Crystal & Symmetry & Functional & Result & lab value \\
\hline
rhombohedral SbI$_3$ & R$\bar{3}$ & r2SCAN+rVV10 & density 5.07 g/cm³; energy above competing phases -128 meV/atom; cohesive energy 2.16 eV/atom & density = 4.85 g/cm³, cohesive energy = 1.73 eV per atom (heats of formation) \\
Na$_2$InNbO$_2$ (sodium indium niobium oxide) & P$\bar{6}$m2 & r2SCAN meta-GGA & density 5.28 g/cm³; cohesive energy 4.36 eV/atom; states at Fermi level 0.12 per eV per atom & - \\